Computed values

With r2SCAN meta-GGA, we obtain for Zr2PtSiGe (space group I4/m, #87) a unit-cell volume (40 atoms) of 691.7 Å³.